Computed values

| crystal | symmetry | functional | cell volume [Å³] | number of formula units Z | volume per atom [Å³] |
|---|---|---|---|---|---|
| Ca(BF4)3 | P6_3/m | r2SCAN meta-GGA | 400.3 | 2 | 12.51 |